DFT results

| Compound | Space group | Theory | Remark | Result |
|---|---|---|---|---|
| WFePt6 | C2/m | r2SCAN | - | unit cell volume (Z = 2) 239.8 Å³ |
| Al6PAs5 | R3 | r2SCAN | - | unit cell volume (hexagonal axes) 808.1 Å³; number of atoms in the cell 36 |
| InSn2 | I4/mmm | WC | - | cell volume 160.4 Å³; number of atoms in the cell 6; volume per atom 26.73 Å³ |
| Tl3SeCl | C2/m | rVV10 | - | volume of the conventional unit cell (Z = 4) 656.7 Å³ |
| NbRuSi | P-6m2 | BLYP | - | unit-cell volume (Z = 1) 47.23 Å³ |
| Rb2Na4Ag2SO3 | Pm | HSE06 | - | unit cell volume (Z = 1) 261.3 Å³ |
| Sr2Cu3S5 | Immm | MACE-MPA-0 (machine-learned potential) | - | volume of the conventional unit cell (Z = 2) 414.4 Å³ |
| GaAl3N4 | Pm | r2SCAN | - | unit cell volume (8 atoms) 85.20 Å³ |
| Rb7Br9 | Pccm | r2SCAN+rVV10 | - | cell volume V (32 atoms) 1283 Å³ |
| HfCu2 | P6/mmm | LDA | - | unit cell volume 41.84 Å³; number of atoms in the cell 3 |
| YNiIn2 | Cmcm | HISS | - | conventional cell volume 326.6 Å³; number of formula units Z 4 |
| GeSi5 | I-4m2 | PBE | - | volume of the unit cell 252.2 Å³; number of atoms in the cell 12 |
| Sn3S4Te2 | P-3m1 | rVV10 | - | unit-cell volume (Z = 1) 239.7 Å³; volume per atom 26.64 Å³ |
| orthorhombic GdAlO3 | - | vdW-DF3-opt2 | - | volume of the conventional unit cell (20 atoms) 208.6 Å³ |
| LiSn2P2 | P-3m1 | r2SCAN | - | volume of the conventional unit cell 226.7 Å³; number of formula units Z 2; volume per atom 22.67 Å³ |
| Sc6NiRu2Ir3 | C2/m | PBEsol | - | cell volume V 382.3 Å³; number of atoms in the cell 24 |
| fluorite-type PtSn2 | Fm-3m | HSEsol | - | volume of the unit cell (Z = 4) 263.4 Å³ |
| BaY2NiO5 | Immm | MACE-MPA-0 (machine-learned potential) | not the ground state | volume of the unit cell (18 atoms) 253.7 Å³ |
| Lu3GaO6 | R3 | MACE-MPA-0+D3(BJ) (machine-learned potential) | - | cell volume (hexagonal axes, 30 atoms) 372.4 Å³ |
| BeAg2PbTe4 | Ama2 | r2SCAN | - | volume of the conventional unit cell (Z = 4) 1006 Å³ |
| CdSnO2 | P4mm | PBE+D3(BJ) | - | unit cell volume (Z = 1) 68.11 Å³ |
| W7Mo | C2/m | PET-OMAD-S (machine-learned potential) | - | volume of the conventional unit cell 250.6 Å³; number of atoms in the cell 16; volume per atom 15.66 Å³ |
| RhRuTe6 | P-1 | r2SCAN+rVV10 | - | volume of the conventional unit cell (8 atoms) 201.0 Å³ |
| NdRhSn | P-62m | r2SCAN | - | cell volume 200.0 Å³; number of formula units Z 3 |